{"compound": "Y2Si3N6", "space_group": "C2/m", "method": "DFT-r2SCAN", "volume [Å³/atom]": 12.5}
{"compound": "CuHfGeSi", "space_group": "P4/nmm", "method": "DFT-PBEsol", "remark": "without LO-TO splitting", "top optical phonon [cm-1]": 353}
{"compound": "Cu2RbCs3P2", "space_group": "Pm", "method": "SevenNet-l3i5 (machine-learned potential)", "remark": "doubtful: it relaxed to a cell whose proportions differ from the given one's by over 8%", "energy of formation [eV/atom]": -0.29}
{"compound": "C14H14O2", "space_group": "P-1", "method": "r2SCAN+rVV10", "gap slope with pressure [meV/GPa]": -182, "theoretical gap slope with log volume [eV]": 2.13, "theoretical least direct gap slope with log volume [eV]": 2.13, "hydrostatic bulk modulus [GPa]": 11.7}
{"compound": "C6H8FeN4O3", "space_group": "P-1", "method": "r2SCAN+rVV10", "electrons per atom (filled shells, Fe 3d)": 6.5, "band centre from the valence band top (filled shells, Fe 3d) [eV]": -1.99, "electrons per atom (filled shells, C 2p)": 2.8, "band centre from the valence band top (filled shells, C 2p) [eV]": -5.73, "electrons per atom (filled shells, O 2p)": 4.1, "band centre from the valence band top (filled shells, O 2p) [eV]": -6.22}
{"compound": "In0.75Al0.25P/AlAs on GaAs(001)", "method": "HSE06 + SOC", "electron barrier from the first layer into the second [eV]": -0.045, "hole barrier from the first layer into the second [eV]": 0.014, "theoretical first layer's gap [eV]": 2.002, "theoretical second layer's gap [eV]": 1.971}
{"compound": "Te17Se12", "space_group": "P1", "method": "r2SCAN+rVV10", "energy of formation [eV/atom]": 0.11}
{"compound": "Pt7Ru", "space_group": "Fm-3m", "method": "DFT-r2SCAN", "energy of formation [eV/atom]": 0.03}
{"compound": "Al5RhCr", "space_group": "P4/mmm", "method": "DFT-r2SCAN", "field gradient Vzz (Rh) [×10²¹ V/m²]": 2.66, "field gradient's asymmetry (Rh)": 0.00}
{"compound": "ZnCuIrTi", "space_group": "F-43m", "method": "DFT-r2SCAN", "colour CIELAB (L*)": 76, "colour CIELAB (a*)": 4, "colour CIELAB (b*)": 0.00, "colour CIELAB (C*)": 4}
{"compound": "V3CrRu4", "space_group": "Pmmm", "method": "DFT-r2SCAN", "states at the Fermi level per eV per atom of its element (V 3d)": 1.08, "states at the Fermi level per eV per atom of its element (Cr 3d)": 1.20, "states at the Fermi level per eV per atom of its element (Ru 4d)": 0.53}
{"compound": "Al4CuPtEu2", "space_group": "Amm2", "method": "SevenNet-l3i5 (machine-learned potential)", "lowest optical phonon at the zone centre (negative if imaginary) [cm⁻¹]": 64.86}